Calculated properties

We ran r²SCAN on Ta3B4 (Immm) and found that its closest B–B contact distance is 1.80 Å and its minimum Ta–B interatomic distance is 2.36 Å.
When chervetite (lead(II) pyrovanadate) is calculated with r²SCAN, the minimum V–O interatomic distance is 1.66 Å and the minimum Pb–O interatomic distance is 2.36 Å.
We ran r²SCAN on LaHfRh (P4/nmm) and found that its minimum Hf–Rh interatomic distance is 2.67 Å and its minimum La–Rh interatomic distance is 2.83 Å.
We ran r2SCAN+rVV10 on Er4I5 (C2/m) and found that its minimum Er–I interatomic distance is 3.06 Å.
When Tl2U2SnSe6 (C2/m) is calculated with r2SCAN+rVV10, the minimum U–Se interatomic distance is 2.82 Å, the minimum Sn–Se interatomic distance is 3.00 Å and the minimum Tl–Se interatomic distance is 3.26 Å.
When TiVO3 (P1) is calculated with r2SCAN+U, the minimum Ti–O interatomic distance is 1.86 Å and the minimum V–O interatomic distance is 2.03 Å.
When KIn2F8 (C2/m) is calculated with r²SCAN, the closest F–F contact distance is 1.93 Å, the minimum In–F interatomic distance is 2.09 Å and the minimum K–F interatomic distance is 2.79 Å.
We ran r²SCAN on Cu2Mg7O9 (P-1) and found that its minimum Cu–O interatomic distance is 1.99 Å and its minimum Mg–O interatomic distance is 2.04 Å.
We ran r²SCAN on Sc2Co3In9 (Cmcm) and found that its minimum Co–In interatomic distance is 2.61 Å and its minimum Sc–In interatomic distance is 3.04 Å.
We ran r²SCAN on Mg3Ir2H12 (Cm) and found that its minimum Ir–H interatomic distance is 1.64 Å and its minimum Mg–H interatomic distance is 2.06 Å.
When Ce2PS (I41/amd) is calculated with r²SCAN, the minimum Ce–P interatomic distance is 2.91 Å and the minimum Ce–S interatomic distance is 2.94 Å.
We ran r2SCAN+U on U2PuO6 (Immm) and found that its minimum Pu–O interatomic distance is 2.33 Å and its minimum U–O interatomic distance is 2.33 Å.
We ran r2SCAN+rVV10 on C13H14N3O4P (C2) and found that its minimum H–O interatomic distance is 1.00 Å, its minimum H–N interatomic distance is 1.01 Å, its minimum C–H interatomic distance is 1.08 Å, its minimum C–N interatomic distance is 1.35 Å, its closest C–C contact distance is 1.38 Å and its minimum P–O interatomic distance is 1.51 Å.
We ran r2SCAN+U on MgMoF5 (C2/c) and found that its minimum Mg–F interatomic distance is 1.91 Å and its minimum Mo–F interatomic distance is 2.04 Å.
When Li4Co3MnO8 (P-1) is calculated with r2SCAN+U, the minimum Mn–O interatomic distance is 1.90 Å, the minimum Co–O interatomic distance is 1.92 Å and the minimum Li–O interatomic distance is 2.01 Å.
When CeHgBr6 (P-31m) is calculated with r2SCAN+rVV10, the minimum Ce–Br interatomic distance is 2.80 Å and the minimum Hg–Br interatomic distance is 2.82 Å.
When Na2Cr2VSe6 (C2/m) is calculated with r²SCAN, the minimum Cr–Se interatomic distance is 2.54 Å, the minimum V–Se interatomic distance is 2.54 Å and the minimum Na–Se interatomic distance is 2.96 Å.
When Y3MgPd2 (P4/mmm) is calculated with r²SCAN, the minimum Y–Pd interatomic distance is 2.99 Å and the minimum Y–Mg interatomic distance is 3.34 Å.
We ran r²SCAN on NiRuAs (F-43m) and found that its minimum Ni–As interatomic distance is 2.40 Å and its minimum Ru–As interatomic distance is 2.40 Å.
We ran r2SCAN+rVV10 on RaGdAgTe3 (Cmcm) and found that its minimum Ag–Te interatomic distance is 2.80 Å, its minimum Gd–Te interatomic distance is 3.10 Å and its minimum Ra–Te interatomic distance is 3.54 Å.
We ran r²SCAN on La6CoGa2 (P-62m) and found that its minimum La–Co interatomic distance is 2.81 Å and its minimum La–Ga interatomic distance is 3.27 Å.
We ran r²SCAN on CaPtSn (P-62m) and found that its minimum Pt–Sn interatomic distance is 2.80 Å and its minimum Ca–Pt interatomic distance is 3.02 Å.
When CeAg2UO2Te2 (P4mm) is calculated with r²SCAN, the minimum U–O interatomic distance is 2.38 Å, the minimum Ce–O interatomic distance is 2.40 Å and the minimum Ag–Te interatomic distance is 2.90 Å.
We ran r²SCAN on α-hafnium metal and found that its closest Hf–Hf contact distance is 3.13 Å.
When AuInS2 (P2/c) is calculated with r²SCAN, the minimum Au–S interatomic distance is 2.31 Å and the minimum In–S interatomic distance is 2.58 Å.
When Tb4RhCd (F-43m) is calculated with r²SCAN, the minimum Tb–Rh interatomic distance is 2.81 Å, the closest Cd–Cd contact distance is 3.09 Å and the minimum Tb–Cd interatomic distance is 3.27 Å.
When CuAg9 (P4/mmm) is calculated with r²SCAN, the minimum Cu–Ag interatomic distance is 2.68 Å and the closest Ag–Ag contact distance is 2.89 Å.
We ran r²SCAN on Mg3IrSi3 (C2/m) and found that its closest Si–Si contact distance is 2.36 Å, its minimum Ir–Si interatomic distance is 2.39 Å, its minimum Mg–Si interatomic distance is 2.72 Å and its minimum Mg–Ir interatomic distance is 2.76 Å.
When Sr2AgAu4Sb3 (P-4m2) is calculated with r2SCAN+rVV10, the minimum Au–Sb interatomic distance is 2.64 Å, the minimum Ag–Au interatomic distance is 2.77 Å and the minimum Sr–Sb interatomic distance is 3.49 Å.
We ran r²SCAN on MgPd6Sn (P4/mmm) and found that its closest Pd–Pd contact distance is 2.79 Å, its minimum Mg–Pd interatomic distance is 2.80 Å and its minimum Pd–Sn interatomic distance is 2.80 Å.
When Li2TlIO6 (R3) is calculated with r²SCAN, the minimum I–O interatomic distance is 1.87 Å, the minimum Li–O interatomic distance is 1.95 Å and the minimum Tl–O interatomic distance is 2.19 Å.
We ran r²SCAN on ScPt5 (P-62m) and found that its closest Pt–Pt contact distance is 2.77 Å and its minimum Sc–Pt interatomic distance is 2.83 Å.